Simulation summary

LaScFe2Ge2C (Cm)
functional: r²SCAN
bulk modulus: 96 GPa

Na3CoO3 (P-1), at 300 K
functional: r2SCAN+U
frequency below which heat is carried in 100 nm grains (50%): 74 cm-1
frequency below which heat is carried in 100 nm grains (90%): 223 cm-1

K3Ta2SbO9 (P-3m1)
functional: evGW0@PBEsol
calculated band gap: 5.01 eV

NaCu4O(PO4)2Cl (P21/c)
functional: r2SCAN+U
electrons per atom (filled shells, Cu 3d): 9.2
band centre from the valence band top (filled shells, Cu 3d): -3.24 eV
electrons per atom (filled shells, P 3p): 1.1
band centre from the valence band top (filled shells, P 3p): -5.37 eV
electrons per atom (filled shells, O 2p): 5.1
band centre from the valence band top (filled shells, O 2p): -3.23 eV

BiTeO4 (C2)
functional: r²SCAN
remark: signs depend on the cell's orientation
Pockels coefficient (r63): -0.68 pm/V
Pockels coefficient (r52): 0.34 pm/V

Mg6GeO8 (Fm-3m), native O interstitial (O_i)
functional: HSE06
transition level above valence band (-1/-2): 5.48 eV
transition level below conduction band (-1/-2): 0.70 eV

Ag2CrS2F (P-3m1)
functional: r2SCAN and PBEsol+U
highest polar longitudinal frequency: 342 cm-1

ordered LaRu2Si0.5Ge1.5N (Amm2)
functional: BEEF-vdW
remark: doubtful: the cell and its end members may not have kept one structure
energy of mixing from LaRu2Si2N and LaRu2Ge2N in the I4/mmm structure: 1.374 meV/atom

SrLi2O2 (I41/amd)
functional: r2SCAN+D4
formation energy: -2.21 eV per atom

Y4SnTe3 (Cmmm)
functional: r2SCAN+rVV10
mean interband ε2 from 800 to 2500 nm: 4.3

CrSbTe (P213)
functional: HSE06
calculated least direct gap: 0.97 eV
calculated band gap with spin-orbit coupling: 0.73 eV

SrCa5Se6 (C2/m)
functional: PET-OMat-S (machine-learned potential)
volume: 27.3 Å³ per atom

HgInS (C2/m)
functional: r2SCAN+rVV10
electron mass (at 4° from c): 0.29 m_e
electron mass (along b): 0.37 m_e
electron mass (at 4° from the normal to the bc plane): 0.79 m_e

CaPd5Au6 (Cmmm)
functional: r²SCAN
colour CIELAB (L*): 77
colour CIELAB (a*): 3
colour CIELAB (b*): 0.00
colour CIELAB (C*): 3

a-(La2O3)0.379(SiO2)0.483(TiO2)0.138
functional: a learned potential
density: 4.899 g/cm³
number density: 67.790 atoms/nm³
mean coordination of the cations: 6.014

AlSe2 (C2/m)
functional: r2SCAN+rVV10
field gradient Vzz (Al): 1.09 ×10²¹ V/m²
field gradient's asymmetry (Al): 0.10
quadrupole coupling size (Al): 3.87 MHz
highest NQR line (Al): 1.16 MHz

CuCr2O6 (P-1), (010) facet, terminated by half a plane of Cu over O
functional: r²SCAN
outer atoms move out from slab middle (Cu): -0.77 Å

Ca4(CN2)N2 (Pnma)
functional: r²SCAN
strongest infrared line: 2050 cm-1
strongest infrared line's intensity: 1947 km/mol
total infrared intensity: 8741 km/mol
highest polar longitudinal frequency: 2087 cm-1

LaCoN3 (P4mm), spin polarisation off
functional: r²SCAN
calculated band gap: 0.00 eV

Pt13B2 (P-1)
functional: r²SCAN
shear modulus: 61 GPa
Young's modulus: 168 GPa

La6RuRhIn2 (R-3)
functional: r²SCAN
elastic constant (C11): 73.9 GPa
elastic constant (C12): 44.9 GPa
elastic constant (C13): 39.6 GPa

Y2OS2 (P21/c), positive charge carriers (holes)
functional: HSE06+SOC
Seebeck coefficient at 300 K (doping 1e+18 per cm³): 533 μV/K
Seebeck coefficient at 300 K (doping 1e+19 per cm³): 338 μV/K
Seebeck coefficient at 300 K (doping 1e+20 per cm³): 167 μV/K
Seebeck coefficient at 300 K (doping 1e+21 per cm³): 57 μV/K

Ac2RhSi3 (Fmmm)
functional: r²SCAN
plasma frequency: 1.95 eV
rms Fermi velocity: 3.55 ×10⁵ m/s
resistivity times mean free path: 50.0 ×10⁻¹⁶ Ω m²
lowest plasma frequency: 1.64 eV
highest plasma frequency: 2.28 eV
resistivity times mean free path along best axis: 39.6 ×10⁻¹⁶ Ω m²

Ca4MgAu (F-43m)
functional: r²SCAN
formation energy: -0.37 eV per atom

Cd2ZnO3 (Imm2)
functional: r2SCAN shifted to the HSE06 gap
calculated onset above band gap: 0.01 eV
onset of direct absorption at 10 per μm: 1.70 eV
direct absorption at 589 nm: 12 per μm
efficiency of an ideal solar cell 0.5 μm thick by direct absorption: 32.6 %

ZrTaGa (P4/nmm)
functional: SevenNet-l3i5 (machine-learned potential)
lowest optical phonon at the zone centre (negative if imaginary): 87.78 cm⁻¹

ZnInAlO4 (Cmcm), Mg substituting for Al (MgAl), under the most favorable growth conditions for the defect
functional: r2SCAN with HSE06 band edges
remark: further charges may be stable
formation energy with Fermi level in mid gap: 1.04 eV

fluorite-type PtIn2
functional: r²SCAN
states at the Fermi level per eV per atom of its element (Pt 5d): 0.21
states at the Fermi level per eV per atom of its element (In 5s): 0.065
states at the Fermi level per eV per atom of its element (In 5p): 0.34

Mn2Ti3Sb(PO4)6 (R3)
functional: r2SCAN+U
energy above hull: 46 meV/atom
density: 3.46 g/cm³
formation energy with spin-orbit coupling: -2.596 eV/atom

ZrGeTe4(010) (Cmc21) covered by Rh(110) (Fm-3m)
functional: r2SCAN+rVV10
remark: this method failed a lab check: work of separation
work of separation: 1.92 J/m²

Ta8AsS (Pmma), spin polarisation off
functional: r²SCAN
formation energy: -0.34 eV per atom

MgCd4Te5 (I-4m2), Mg vacancy
functional: HSE06
remark: further charges may be stable
transition level above valence band (+2/0): 0.32 eV
transition level below conduction band (+2/0): 1.54 eV
transition level above valence band (0/-2): 0.63 eV
transition level below conduction band (0/-2): 1.23 eV